Calculated properties

orthorhombic thorium beryllium carbide ThBeC (Cmcm, #63) by rev-vdW-DF2 → cell volume V (12 atoms) 197.6 Å³, volume per atom 16.47 Å³
tetragonal LaCuOSe (P4/nmm, #129) by PBEsol → cell volume V (8 atoms) 139.4 Å³, volume per atom 17.43 Å³